- YbF2 (space group P42/mnm): r2SCAN formation energy -3.92 eV/atom [experiment: YbF2 (Fm-3m): formation enthalpy -1184 kJ/mol (298 K)]
- Ge₅Si₄C₃ (space group Pm): PBEsol formation energy 0.40 eV/atom
- CuCoS₄ (space group P2/m): r2SCAN formation energy -0.31 eV/atom
- PbCu₂(AsO₄)(OH)₃·2H₂O (space group P2₁/c): r²SCAN+rVV10 formation energy -1.11 eV/atom